At the r²SCAN level, rhombohedral Cd₃HgS₂Te₂ (space group R3m, No. 160) shows a cell volume (hexagonal axes) of 724.4 Å³ and a number of formula units Z of 3.
At the HSE level, trigonal In₄Al₂PBi₅ (space group P3m1, No. 156) shows a conventional cell volume of 407.5 Å³, a number of formula units Z of 1 and a volume per atom of 33.96 Å³.
At the r2SCAN+U level, monoclinic Ba₂GaV₂O₉ (barium gallium vanadium oxide) (space group P2₁/m, No. 11) shows a volume of the unit cell (28 atoms) of 412.7 Å³.
According to r²SCAN, NbRh5 (space group Cmmm) has a conventional cell volume of 171.1 Å³, a number of formula units Z of 2 and a volume per atom of 14.26 Å³.
According to r2SCAN+D3(BJ), beta-BiI has a volume of the unit cell of 654.2 Å³ and a number of formula units Z of 8.
At the EAM (force field) level, monoclinic Pt₃Au₂ intermetallic (space group C2/m, No. 12) shows a cell volume of 158.3 Å³, a number of atoms in the cell of 10 and a volume per atom of 15.83 Å³.
At the GGA-PBEsol level, TiTaAl4 (space group Imma) shows a unit cell volume of 376.6 Å³ and a number of formula units Z of 4.
According to GGA-PBE, rhombohedral Hf₃ZrCN₃ (space group R3m, No. 160) has a unit cell volume (hexagonal axes, 24 atoms) of 289.8 Å³.
At the DFT-LDA level, tetragonal Rh₅Au intermetallic (space group P4/mmm, No. 123) shows a volume of the unit cell of 83.41 Å³, a number of formula units Z of 1 and a volume per atom of 13.90 Å³.
According to r²SCAN, monoclinic CdMg₄S₂Te₃ (space group Cm, No. 8) has a volume of the unit cell (20 atoms) of 585.0 Å³ and a volume per atom of 29.25 Å³.
According to r²SCAN, triclinic Cs₄NaPbNS₃ (space group P1, No. 1) has a unit cell volume (30 atoms) of 1091 Å³ and a volume per atom of 36.36 Å³.
According to r2SCAN+SOC, hexagonal Li₆AsP (space group P-6m2, No. 187) has a cell volume of 122.7 Å³ and a number of formula units Z of 1.
At the PET-OMat-S (machine-learned potential) level, monoclinic BiO₂ (bismuth oxide) (space group C2/c, No. 15) shows a unit cell volume (24 atoms) of 357.6 Å³.
According to MEAM (force field), L12 TiPd3 (space group Pm-3m) has a cell volume of 59.64 Å³, a number of atoms in the cell of 4 and a volume per atom of 14.91 Å³.
At the PET-OMat-S (machine-learned potential) level, Fe2CoNiB2 (space group Fmm2) shows a cell volume of 212.2 Å³ and a number of atoms in the cell of 24.
According to r²SCAN, tetragonal NaKPdH₂ (sodium potassium palladium hydride) (space group I4mm, No. 107) has a unit cell volume of 181.0 Å³ and a number of atoms in the cell of 10.
At the GGA-PBEsol level, hexagonal Mg₃Y₃RhCuZn (space group P-62c, No. 190) shows a unit cell volume of 373.1 Å³ and a number of formula units Z of 2.
At the PET-OMAD-S (machine-learned potential) level, trigonal In₂AlAs₃ (indium aluminum arsenide) (space group P-3m1, No. 164) shows a cell volume (6 atoms) of 126.3 Å³.
At the r²SCAN level, monoclinic CaMgCoSnS₄ (space group Pm, No. 6) shows a unit cell volume of 1782 Å³, a number of formula units Z of 10 and a volume per atom of 22.27 Å³.
At the r²SCAN level, orthorhombic Ho₃InS₆ (holmium indium sulfide) (space group Pnnm, No. 58) shows a cell volume V of 841.2 Å³, a number of formula units Z of 4 and a volume per atom of 21.03 Å³.
According to r²SCAN, cubic Sm₂Pt₂O₇ (samarium platinum oxide) (space group Fd-3m, No. 227) has a volume of the conventional unit cell of 1105 Å³ and a number of atoms in the cell of 88.
At the MS-B86bl level, β-YAl₃ shows a cell volume (hexagonal axes, Z = 9) of 706.6 Å³.
According to MACE-MPA-0 (machine-learned potential), monoclinic MgLaSc₂Pt₂ intermetallic (space group C2/m, No. 12) has a unit cell volume (Z = 2) of 266.4 Å³.
According to PET-OMat-S (machine-learned potential), monoclinic SnSi₂Ge₃N₈ (space group Pm, No. 6) has a cell volume V of 177.3 Å³ and a number of formula units Z of 1.